Simulation summary

| Compound | Symmetry | experiment | Theory | Remark | Result |
|---|---|---|---|---|---|
| NH4CdPO4·H2O | Pnma | NH4CdPO4(H2O) (orthorhombic): density 3.11 g/cm³ | r2SCAN+rVV10 | - | E_hull 0.0 meV per atom; energy of cohesion 4.05 eV per atom; density 3.19 g/cm³ |
| hafnium bromide HfBr4 | P2/c | HfBr4 (Pa-3): cohesive energy 3.92 eV per atom (heats of formation), formation enthalpy -767.3 kJ/mol (298.15 K); HfBr4 (cubic, Pa-3): density 4.9 g/cm³ | r2SCAN+rVV10 | - | E_hull 0.0 meV per atom; energy of cohesion 4.09 eV per atom; density 5.21 g/cm³; formation energy per atom including spin-orbit coupling -1.566 eV per atom |
| C8H12Cu2O8P2 | P21/c | - | r2SCAN+rVV10 | - | E_hull 118 meV per atom; energy of cohesion 4.76 eV per atom; density 2.41 g/cm³ |
| EuHf(BO3)2 | R-3 | - | DFT (r2SCAN) | - | E_hull 0.0 meV per atom; energy of cohesion 6.96 eV per atom; density 6.15 g/cm³; formation energy per atom including spin-orbit coupling -3.161 eV per atom |
| TlPbSeCl | R3m | - | r2SCAN+rVV10 | - | E_hull 55 meV per atom; energy of cohesion 3.25 eV per atom; density 7.12 g/cm³; formation energy per atom including spin-orbit coupling -0.793 eV per atom |
| SrNpF6 | Fm-3m | - | DFT (r2SCAN) | - | E_hull 89 meV per atom; energy of cohesion 5.47 eV per atom; density 3.78 g/cm³; formation energy per atom including spin-orbit coupling -4.043 eV per atom |
| sodium barium neptunium fluoride Na2BaNpF8 | I-4m2 | - | DFT (r2SCAN) | - | E_hull 25 meV per atom; energy of cohesion 5.02 eV per atom; density 5.12 g/cm³; formation energy per atom including spin-orbit coupling -3.723 eV per atom |
| SbP2O7 | P21 | - | DFT (r2SCAN) | - | E_hull 69 meV per atom; energy of cohesion 4.91 eV per atom; density 3.48 g/cm³; formation energy per atom including spin-orbit coupling -1.982 eV per atom |
| Rb2BaSnO4 | I-4 | - | DFT (r2SCAN) | - | E_hull 90 meV per atom; energy of cohesion 4.23 eV per atom; density 4.45 g/cm³; formation energy per atom including spin-orbit coupling -1.963 eV per atom |
| rubidium cerium selenide RbCe2Se6 | Immm | - | r2SCAN+rVV10 | - | E_hull 0.0 meV per atom; energy of cohesion 4.44 eV per atom; density 5.25 g/cm³ |
| Fr2RbBiBr6 | P21/c | - | r2SCAN+rVV10 | - | E_hull 25 meV per atom; density 4.82 g/cm³; formation energy per atom including spin-orbit coupling -1.522 eV per atom |
| CaCu3Ga2Sb2O12 | Pn-3 | - | r2SCAN+U | - | E_hull 17 meV per atom; density 6.45 g/cm³; formation energy per atom including spin-orbit coupling -1.742 eV per atom |
| sodium lead magnesium chloride NaPbMgCl6 | P-31c | - | r2SCAN+rVV10 | - | E_hull 65 meV per atom; energy of cohesion 3.21 eV per atom; density 3.38 g/cm³; formation energy per atom including spin-orbit coupling -1.636 eV per atom |
| CsPuH2F6 | C2/c | - | DFT (r2SCAN) | - | E_hull 63 meV per atom; energy of cohesion 4.32 eV per atom; density 5.20 g/cm³; formation energy per atom including spin-orbit coupling -2.921 eV per atom |
| C24H20FeN10O2 | P-1 | - | r2SCAN+rVV10 | - | E_hull 235 meV per atom; energy of cohesion 5.14 eV per atom; density 1.52 g/cm³ |
| thallium barium niobium sulfide TlBaNbS4 | Pnma | - | r2SCAN+rVV10 | - | E_hull 0.0 meV per atom; energy of cohesion 4.79 eV per atom; density 4.68 g/cm³; formation energy per atom including spin-orbit coupling -1.383 eV per atom |
| strontium silver fluoride SrAg2F8 | I-4 | - | DFT (r2SCAN) | - | E_hull 0.0 meV per atom; energy of cohesion 3.37 eV per atom; density 4.80 g/cm³ |
| strontium rhodium iridium phosphide SrRhIrP2 | P3221 | - | DFT (r2SCAN) | - | E_hull 0.0 meV per atom; energy of cohesion 5.31 eV per atom; density 7.99 g/cm³; formation energy per atom including spin-orbit coupling -1.075 eV per atom |
| KNpVCl6 | P-31c | - | r2SCAN+U+rVV10 | - | E_hull 66 meV per atom; density 3.41 g/cm³; formation energy per atom including spin-orbit coupling -2.051 eV per atom |
| La4N2Te3 | Pnma | - | r2SCAN+rVV10 | - | E_hull 0.0 meV per atom; energy of cohesion 5.71 eV per atom; density 6.24 g/cm³; formation energy per atom including spin-orbit coupling -1.923 eV per atom |
| RbCrP2O7 | P21/c | - | r2SCAN+U | - | E_hull 0.0 meV per atom; density 3.51 g/cm³ |
| barium niobium vanadium oxide BaNb2V2O11 | R-3m | - | DFT (r2SCAN) | - | E_hull 0.0 meV per atom; energy of cohesion 6.35 eV per atom; density 3.96 g/cm³ |
| francium cadmium chloride FrCdCl3 | Pm-3m | - | r2SCAN+rVV10 | - | E_hull 0.0 meV per atom; density 5.09 g/cm³; formation energy per atom including spin-orbit coupling -1.837 eV per atom |
| thallium yttrium neptunium telluride Tl3Y2NpTe6 | C2/m | - | r2SCAN+rVV10 | - | E_hull 2 meV per atom; energy of cohesion 4.14 eV per atom; density 7.16 g/cm³; formation energy per atom including spin-orbit coupling -1.111 eV per atom |
| Sr2YPaN4 | P2/m | - | DFT (r2SCAN) | - | E_hull 16 meV per atom; energy of cohesion 5.75 eV per atom; density 6.89 g/cm³; formation energy per atom including spin-orbit coupling -1.608 eV per atom |
| rubidium calcium bismuth bromide RbCaBiBr6 | P312 | - | r2SCAN+rVV10 | - | E_hull 17 meV per atom; energy of cohesion 3.19 eV per atom; density 3.95 g/cm³; formation energy per atom including spin-orbit coupling -1.536 eV per atom |
| potassium plutonium chloride K2PuCl6 | C2/m | - | r2SCAN+U | - | E_hull 17 meV per atom; density 3.16 g/cm³ |
| Ba4Sm4Zn3PtO15 | P63mc | - | DFT (r2SCAN) | 4f levels left out | E_hull 0.0 meV per atom; density 7.46 g/cm³; formation energy per atom including spin-orbit coupling -2.728 eV per atom |
| rubidium chloride RbCl5 | Cm | - | r2SCAN+rVV10 | - | E_hull 35 meV per atom; energy of cohesion 2.13 eV per atom; density 2.40 g/cm³ |
| LiBaFeF6 | P312 | - | r2SCAN+U | - | E_hull 16 meV per atom; density 3.92 g/cm³ |
| AgPH2S4 | P1 | - | DFT (r2SCAN) | - | E_hull 17 meV per atom; energy of cohesion 3.05 eV per atom; density 2.73 g/cm³ |
| Mg2BrCl3 | R-3m | - | r2SCAN+rVV10 | - | E_hull 5 meV per atom; energy of cohesion 3.60 eV per atom; density 2.78 g/cm³ |